We ran r²SCAN on LaY2Si4 (Immm) and found that its ΔEf is -0.83 eV/atom.
When Pd3Ti2 (#12) is calculated with r²SCAN, the ΔEf is -0.58 eV/atom.
We ran MACE-MPA-0 (machine-learned potential) on NbTaCo3Ag (R3m) and found that its ΔEf is 0.15 eV/atom.
We ran PET-OMAD-S (machine-learned potential) on Ba3STeSe (#10) (m/n superlattice, m = 1, n = 1) and found that its ΔEf is -1.94 eV/atom.
When Ir4Rh3 (#139) is calculated with r²SCAN, the ΔEf is -0.02 eV/atom.
We ran HSE on RbCoS2 (R-3m) (remark: doubtful: it includes the strain energy of another functional's geometry) and found that its ΔEf is -0.69 eV/atom.
We ran r²SCAN on a random solid solution of InTa0.35Nb0.65O4 (#13) and found that its ΔEf is -2.55 eV/atom.
When CuCeK2Cl8 (#2) is calculated with r²SCAN+rVV10, the ΔEf is -1.91 eV/atom.
When C6H8N4O6S2 (#15) is calculated with r²SCAN+rVV10, the ΔEf is -0.48 eV/atom.
We ran r²SCAN+rVV10 on KNa3Tl2I6 (C2/m) and found that its ΔEf is -1.25 eV/atom.
We ran r²SCAN on Mg2PtPd (I4/mmm) and found that its ΔEf is -0.83 eV/atom.
We ran r²SCAN on KAuF4 (I4/mcm) and found that its ΔEf is -1.97 eV/atom.
When PaPbNS2 (#129) is calculated with r²SCAN+rVV10, the ΔEf is -1.50 eV/atom.
We ran r²SCAN+rVV10 on HfRa2Se4 (#139) and found that its ΔEf is -2.01 eV/atom.
We ran r²SCAN on Bi2LuO4Br (#123) and found that its ΔEf is -2.15 eV/atom.
When UPb2K2Se6 (#12) is calculated with r²SCAN+rVV10, the ΔEf is -1.09 eV/atom.